Computed values

CsBiGeS4 [P21/c] / PBEsol / unit-cell volume (Z = 4) 787.4 Å³ / volume per atom 28.12 Å³
β-Ga2O3 [C2/m] / PET-OMATPES (a learned potential that was trained on r2SCAN), at its own relaxed structure and not DFT's / cell volume 211.4 Å³ / number of formula units Z 4
tetragonal MoRh2Al3 [P4/mmm, no. 123] / PET-MAD-S 1.6 (machine-learned potential) / unit cell volume (Z = 1) 83.49 Å³
triclinic Sn2SiGeO8 [P1, no. 1] / SevenNet-l3i5 (machine-learned potential) / cell volume V 228.4 Å³ / number of atoms in the cell 12 / volume per atom 19.03 Å³
trigonal Y2Au2GeSi [P3m1, no. 156] / r2SCAN / unit cell volume 124.5 Å³ / number of formula units Z 1
Co4Rh [I4/m] / SevenNet-l3i5 (machine-learned potential) / unit-cell volume (Z = 2) 114.6 Å³
ZnSnN2 [R-3m] / PBE+D3(BJ) / unit cell volume (hexagonal axes) 137.4 Å³ / number of formula units Z 3 / volume per atom 11.45 Å³
SrCeI4 [C2/c] / PBEsol / volume of the conventional unit cell (24 atoms) 890.8 Å³
cubic Sr2TiSnO6 [Fm-3m, no. 225] / PBE+U / conventional cell volume (Z = 4) 529.7 Å³ / volume per atom 13.24 Å³
cubic perovskite BaSnO3 / PBEsol / unit-cell volume (Z = 1) 70.03 Å³
hexagonal VCo3B2 [P6/mmm, no. 191] / PBEsol / unit-cell volume 55.48 Å³ / number of formula units Z 1
SrBiO3 [P21/c] / r2SCAN+D3 / unit cell volume 306.4 Å³ / number of atoms in the cell 20 / volume per atom 15.32 Å³
Fe3Co [P4/mmm] / r2SCAN / cell volume 45.84 Å³ / number of formula units Z 1
SrPbTi2O6 [P4/mmm] / SCAN / unit cell volume (Z = 1) 119.9 Å³
tetragonal KGdCu2F8 [I422, no. 97] / r2SCAN / volume of the unit cell (Z = 2) 332.9 Å³
cubic Ba2AuAs [Fm-3m, no. 225] / PBEsol+D3 / cell volume (16 atoms) 469.7 Å³
WMo2Re [P4/mmm] / PET-OMAD-S (machine-learned potential) / volume of the unit cell 60.99 Å³ / number of atoms in the cell 4
monoclinic AgTe [P21/c, no. 14] / r2SCAN / cell volume V 217.4 Å³ / number of atoms in the cell 8 / volume per atom 27.18 Å³
VRh [P4/mmm] / rMS-RPBEl / cell volume V (Z = 1) 26.93 Å³
monoclinic Mn9Fe [C2/m, no. 12] / r2SCAN / cell volume 281.6 Å³ / number of formula units Z 2
tetragonal Sr2Au3In4Bi [P-4m2, no. 115] / r2SCAN / cell volume (Z = 1) 264.7 Å³
tetragonal Fe6PtPdNi2 [P4mm, no. 99] / PBEsol / unit cell volume 119.9 Å³ / number of formula units Z 1 / volume per atom 11.99 Å³
orthorhombic TiO2 [Pnma, no. 62] / PBEsol / volume of the unit cell 198.1 Å³ / number of atoms in the cell 12
stishovite (SiO2) [P42/mnm, no. 136] / PBE / volume of the unit cell (6 atoms) 48.05 Å³